Computed values

Within r2SCAN+SOC, LaPO$_{4}$ (Pnma) is found to have a band gap E$_{g}$ including spin-orbit coupling (r2SCAN) of 5.07 eV. In the lab, LaPO4 (P21/c) shows a band gap of 8.7 eV.

Ta$_{2}$YK$_{3}$O$_{8}$ (P$\bar{3}$m1) was studied in r2SCAN+SOC, where its band gap E$_{g}$ including spin-orbit coupling (r2SCAN) equals 4.95 eV.

Within r2SCAN+SOC, MgK$_{2}$Te$_{2}$ (Ibam) is found to have a band gap E$_{g}$ including spin-orbit coupling (r2SCAN) of 2.99 eV.

Within r2SCAN+SOC, C$_{5}$H$_{5}$N$_{9}$O$_{6}$ (P$\bar{1}$) is found to have a band gap E$_{g}$ including spin-orbit coupling (r2SCAN) of 2.71 eV.